First-principles data

(001)-oriented Cr<sub>5</sub>B<sub>2</sub>P surface in I4/mcm, top layer half a layer of P, then 2 Cr; r²SCAN; specific surface energy: 2.15 J m-2
(30-32)-oriented Ni<sub>6</sub>P<sub>2</sub>S surface in P-62m, spin polarisation off; r2SCAN+rVV10; specific surface energy: 0.94 J m-2
(001)-oriented Ti<sub>2</sub>Mo<sub>2</sub>N<sub>3</sub> surface in I4/mmm; r²SCAN; specific surface energy: 1.81 J m-2
(001)-oriented Ac<sub>2</sub>OsN<sub>3</sub> surface in Immm; r2SCAN+rVV10; specific surface energy: 1.16 J m-2
(0001)-oriented Zr<sub>2</sub>InN surface in P6<sub>3</sub>/mmc; LDA; specific surface energy: 1.99 J m-2
(110)-oriented Bi<sub>2</sub>MgO<sub>6</sub> surface in P4<sub>2</sub>/mnm, top layer 3 O, then Bi<sub>4</sub>Mg<sub>2</sub>O<sub>6</sub>; r²SCAN; specific surface energy: 1.03 J m-2
Fe7GaAl4 in P-3m1, (10-13) surface; r²SCAN; specific surface energy: 1.90 J m-2
(10-1)-oriented Co(VO)<sub>2</sub>(PO<sub>4</sub>)<sub>2</sub> surface in P2<sub>1</sub>/c, top layer V, then 2 O; r2SCAN+U; specific surface energy: 1.18 J m-2
(100)-oriented La<sub>4</sub>Ti<sub>5</sub>Te<sub>3</sub>O<sub>24</sub> surface in P1; r²SCAN (remark: may be polar); specific surface energy: 0.93 J m-2
(111)-oriented K<sub>4</sub>Tl<sub>4</sub>Al<sub>6</sub>Si<sub>6</sub>O<sub>24</sub>ClF surface in P23; r²SCAN; specific surface energy: 0.89 J m-2
(01-12)-oriented Ag<sub>4</sub>ScSn<sub>3</sub>Te<sub>8</sub> surface in R-3m; r²SCAN; specific surface energy: 0.35 J m-2
(121)-oriented perovskite TmVO<sub>3</sub> surface, top layer 2 O, then 2 O and O; r2SCAN+U; specific surface energy: 1.52 J m-2
(100)-oriented KBH<sub>4</sub> surface in P4<sub>2</sub>/nmc, top layer H, then KBH<sub>2</sub>; r²SCAN; specific surface energy: 0.25 J m-2
(10-11)-oriented BaZn<sub>2</sub>Sb<sub>2</sub> surface in P-3m1, thickness t = 10.5 Å; r2SCAN+SOC; specific surface energy: 0.29 J m-2
(010)-oriented Ni<sub>2</sub>GeSi surface in Pmn2<sub>1</sub>, top layer Ge, then 2 Ni; r²SCAN; specific surface energy: 1.88 J m-2
(10-1)-oriented La<sub>2</sub>ScRhO<sub>6</sub> surface in P2<sub>1</sub>/c, top layer 2 O, then O; r²SCAN; specific surface energy: 1.50 J m-2
Ag2AsS2 in Pc, (100) surface; r2SCAN+rVV10 (remark: may be polar); specific surface energy: 0.35 J m-2
K3TiMnFeAs4 in Aem2, (100) surface; r2SCAN+rVV10; specific surface energy: 0.64 J m-2
(010)-oriented RbGaSe<sub>2</sub> surface in C2/c; r2SCAN+rVV10; specific surface energy: 0.19 J m-2
Sb4Se5S in P21/m, (100) surface; r2SCAN+rVV10; specific surface energy: 0.21 J m-2
(102)-oriented SrCdPF surface in P4/nmm; r2SCAN+rVV10; specific surface energy: 0.70 J m-2
(0001)-oriented Pt<sub>3</sub>Te<sub>2</sub> surface in R-3m; r2SCAN+D4; specific surface energy: 0.28 J m-2
(100)-oriented AlH<sub>2</sub>P<sub>3</sub>O<sub>10</sub>·2H<sub>2</sub>O surface in P2/c, top layer H, then half a layer of O, H, H, half a layer of O and P; r2SCAN+rVV10; specific surface energy: 0.32 J m-2
(10-10)-oriented Zr<sub>6</sub>SnBi<sub>2</sub> surface in P-62m, thickness t = 13.3 Å; SOGGA (remark: doubtful: it includes the strain energy of another functional's geometry); specific surface energy: 1.54 J m-2
(101)-oriented BaAl<sub>2</sub>Ge<sub>2</sub> surface in I4/mmm, thickness t = 16.1 Å; PBEsol; specific surface energy: 0.76 J m-2
(11-20)-oriented CdZn<sub>2</sub>S<sub>2</sub>Te surface in P3m1, thickness t = 4.1 Å; SevenNet-l3i5 (machine-learned potential); specific surface energy: 0.19 J m-2
Nb4CrSi3 in I4/mcm, (321) surface, no spin; PBEsol; specific surface energy: 2.62 J m-2
(001)-oriented NaIn<sub>2</sub>I<sub>3</sub> surface in Immm, thickness t = 21.5 Å; LDA; specific surface energy: 0.25 J m-2
RuSe2 in Pa-3, (001) surface, 6.0 Å film; PET-MAD-S 1.6 (machine-learned potential); specific surface energy: 1.06 J m-2
(331)-oriented PrB<sub>12</sub> surface in Fm-3m; r²SCAN; specific surface energy: 2.66 J m-2
Sm(NH2SO3)3·H2O in P-1, (001) surface, ending in O (out of SO) over half a plane of O, H, S (out of SO) and N2HO; r2SCAN+rVV10; specific surface energy: 0.45 J m-2
(0001)-oriented Ba<sub>2</sub>Ni<sub>2</sub>Zn surface in R-3m; r²SCAN; specific surface energy: 0.22 J m-2